Calculated properties

With SevenNet-0 (machine-learned potential), we obtain for SbAs (R3m) a unit-cell volume (hexagonal axes, 6 atoms) of 160.3 Å³.
With r2SCAN-L, we obtain for Pd4AuGaP (P4/mmm) a unit cell volume (7 atoms) of 109.2 Å³ and a volume per atom of 15.60 Å³.